## Pb2CdI6 in P-31m, at 3 GPa
HSE06+D3 results
relative volume change: -14.71 %

## hexagonal ZnS in P6₃mc, hexagonal, at a pressure of 10 GPa
DFT-r2SCAN results
relative volume change: -9.692 %

## InGaAl2Sb4 in P-4m2, at 1 GPa
DFT-r2SCAN results
relative volume change: -1.815 %

## tetragonal Mg₃Ag₂P₂S in P4/mmm, tetragonal, at a pressure of 4 GPa
DFT-r2SCAN results
relative volume change: -4.386 %